| formula | symmetry | system | functional | shear modulus [GPa] | Young modulus [GPa] | experimental value |
|---|---|---|---|---|---|---|
| Na2ZnH4 | I-42d | - | PBE | 8.2 | 22 | - |
| HfTa2V6 | P-3m1 | - | PBE | 24 | 69 | - |
| CaBe3O4 | Ama2 | - | r2SCAN | 65 | 168 | - |
| MgBe2N2 | P-3m1 | - | PBE | 164.5 | 380 | - |
| ScTiV2B6 | Amm2 | - | r2SCAN | 228.2 | 524 | - |
| Be3MnO5 | P31m | - | r2SCAN+U | 141 | 343 | - |
| omeiite (OsAs2) | Pnnm | - | r2SCAN | 134 | 322 | - |
| SrPd2Si2 | I4/mmm | - | r2SCAN | 47 | 122 | - |
| Pd6Sn2Sb | P-62m | - | r2SCAN | 36.1 | 100 | - |
| MgMn(HF2)2F2 | P21/c | - | r2SCAN+U | 23 | 48 | - |
| ZrRhAs | Pnma | - | r2SCAN | 88 | 229 | - |
| corundum-type In2O3 | R-3c | - | PBE | 59 | 157 | In2O3 (phase not stated): Young's modulus = 160.03 GPa (film, 298 K, crystallised by plasma bombardment at -800 V bias, on glass, 30 nm indentation depth, nanoindentation) |
| LaZnSn | P63/mmc | - | r2SCAN | 45 | 108 | - |
| Be2NiFeO4 | P-3m1 | - | r2SCAN+U | 100 | 254 | - |
| Ti2VSi4Sb2 | Cmcm | - | PBE | 99 | 234 | - |
| Ra9Pr4W11O48 | P1 | - | r2SCAN | 27 | 72 | - |
| K2HfF6 | Fm-3m | - | r2SCAN+rVV10 | 8 | 21 | - |
| Ag2ZnSiS4 | Pc | - | r2SCAN | 20 | 56 | - |
| RbB5C | I4/mmm | - | r2SCAN | 143.2 | 327 | - |
| PbMnF6 | R-3m | - | r2SCAN | 24 | 65 | - |
| GdRhSb | Pnma | - | r2SCAN | 44 | 117 | - |
| SmMnB2 | Pnma | spin-restricted | r2SCAN | 109 | 270 | - |
| ZrRe4Si2 | Cmmm | - | r2SCAN | 121.7 | 313 | - |
| SrLa4Ti4O15 | P-3c1 | - | r2SCAN | 84 | 216 | - |
| La2Hg3Zn | P6/mmm | - | r2SCAN | 26 | 67 | - |
| Li4UO5 | I4/m | - | r2SCAN+rVV10 | 58 | 144 | - |
| MnO2 | Pa-3 | - | r2SCAN+U | 161 | 400 | - |
| Nb3Zn | Pm-3n | - | r2SCAN | 54 | 146 | - |
| ScHf3Ni2 | Fmm2 | - | PBE | 20 | 56 | - |
| LiAg3Te2 | P-1 | - | r2SCAN+rVV10 | 15 | 41 | - |
| NbCrSi | P-62m | - | r2SCAN | 113.2 | 279 | - |
| LuYSc2O6 | Pmc21 | - | r2SCAN | 88 | 228 | - |